Calculated properties

According to HSE06+D3, NiS2 [Pnnm] has a total spin moment of 0.00 μB per formula unit.
At the DFT (r2SCAN) level, Mo3Ag2Si5 [Cccm] shows a total spin moment of 0.00 μB per formula unit.
According to r²SCAN+U, Sr4Ca3CdCo4(PO4)8 [P1] has a total spin moment of 0.00 μB per formula unit.
At the HSE06+D3 level, K4ZnAs2 [R-3m] shows a total spin moment of 0.00 μB per formula unit.
According to r²SCAN+rVV10, VSe5 [P-1] (remark: the magnetic order is undecided) has a total spin moment of 0.00 μB per formula unit.
According to r²SCAN+rVV10, (H3O)H2PO3 [P1] has a total spin moment of 0.00 μB per formula unit.
According to r²SCAN+rVV10, CoCuPd8 [Cmmm] (remark: another spin order may be lower) has a total spin moment of 4.22 μB per formula unit.
At the DFT-PBE level, YO(OH) [Pmn21] shows a total spin moment of 0.00 μB per formula unit.
According to r²SCAN+rVV10, PbF2 [P4_2/mnm] has a total spin moment of 0.00 μB per formula unit.
According to hybrid DFT (HSE06), U2PtC2 [I4/mmm] has a total spin moment of 3.49 μB per formula unit.
At the r²SCAN+U level, NaLiTi2O4 [P1] shows a total spin moment of 0.00 μB per formula unit.
At the r²SCAN+U level, La3BeAlO7 [P6_3] shows a total spin moment of 0.00 μB per formula unit.
At the DFT (r2SCAN) level, Li3CoO3 [P1] shows a total spin moment of 0.00 μB per formula unit.
At the r²SCAN+SOC level, CoPt4 [I4/mmm] shows a total spin moment of 3.02 μB per formula unit.
At the r²SCAN+rVV10 level, TiVS4 [C2/m] shows a total spin moment of 1.03 μB per formula unit.
According to DFT-PBEsol, Cs2MoNaF6 [Fm-3m] (remark: other calculations of this phase find no net moment) has a total spin moment of 3.0 μB per formula unit.
At the r²SCAN+rVV10 level, RbZnSb [C2/m] shows a total spin moment of 0.00 μB per formula unit.
At the r²SCAN+rVV10 level, NaVO3 [R3c] shows a total spin moment of 0.00 μB per formula unit.
According to DFT (r2SCAN), Y5Bi2O6F9 [Cmc2_1] has a total spin moment of 0.00 μB per formula unit.
According to PBEsol+U, Pb2FeNbO6 [P4/mmm] (remark: another spin order may be lower) has a total spin moment of 5.0 μB per formula unit.
At the r²SCAN+U level, KZnPuBr6 [P-31c] shows a total spin moment of 5.00 μB per formula unit.
According to DFT (r2SCAN), MnThU3N8 [I4mm] has a total spin moment of 0.00 μB per formula unit.
At the DFT (r2SCAN) level, USi3 [Pm-3m] shows a total spin moment of 0.00 μB per formula unit.
At the r²SCAN+U level, Rb2MnPtF6 [I4/mmm] shows a total spin moment of 0.00 μB per formula unit.